r²SCAN run on Pt₇Cu₅ (space group C2), Ga_Pt center (site 3 of 5), 1 of 21 replaced finished: energy of substitution = -1.22 eV
optB88-vdW run on MgPt₂In (space group P4/mmm), Fe_Pt center, 1 of 16 replaced (remark: doubtful: it includes the strain energy of another functional's geometry) finished: energy of substitution = 1.80 eV
SevenNet-0 (machine-learned potential) run on hexagonal diamond Si (space group P6₃/mmc), Mn_Si center, 1 of 72 replaced finished: energy of substitution = 1.14 eV
optB88-vdW run on Pt₂Al₃ (space group P3̄m1), Zr_Al center (6-fold site), 1 of 18 replaced (remark: doubtful: it includes the strain energy of another functional's geometry) finished: energy of substitution = 1.10 eV
r²SCAN run on Ca₄MgAg₃ (space group P4/mmm), Li_Ag center (site 2 of 3), 1 of 12 replaced finished: energy of substitution = 0.39 eV
PET-OMat-S (machine-learned potential) run on TaSe₃ (space group P2₁/m), Au_Ta center (site 1 of 2), 1 of 12 replaced (remark: doubtful: it includes the strain energy of another functional's geometry) finished: energy of substitution = 4.14 eV
HSE06 run on SrPt₄As₆ (space group C2/c), S_As center (site 1 of 3), 1 of 24 replaced (remark: doubtful: it includes the strain energy of another functional's geometry) finished: energy of substitution = 0.84 eV
MACE-MPA-0 (machine-learned potential) run on Ba5Nb4O15 (space group P-3m1), Ag substituting for Nb (6-fold site), 1 in 4 finished: energy of substitution = 11.57 eV